r2SCAN+rVV10 run on Zr(0001) [P6₃/mmc] grown on LaBO₃(011) [Pnma], lattice match 2 (remark: this method failed a lab check: work of separation) finished: work of separation = 1.23 J/m²
r2SCAN+rVV10 run on HoTl(100) [Pm-3m] grown on Cu₂ZnGeTe₄(001) [I-4] (remark: this method failed a lab check: work of separation) finished: work of separation = 2.76 J/m²